DFT results

InBNAs (P3m1) / LDA / unit-cell volume 111.6 Å³ / number of atoms in the cell 8
TaW5BeGe (Pmm2) / r2SCAN / unit-cell volume (Z = 1) 120.5 Å³ / volume per atom 15.06 Å³
Na$_4$Be$_4$As$_3$P (Imm2, no. 44) / PET-MAD-S 1.6+D3(BJ) (machine-learned potential) / unit-cell volume 424.4 Å³ / number of atoms in the cell 24 / volume per atom 17.69 Å³
SmBiW$_2$O$_9$ (Pnma, no. 62) / PBE+U / unit-cell volume 759.2 Å³ / number of formula units Z 4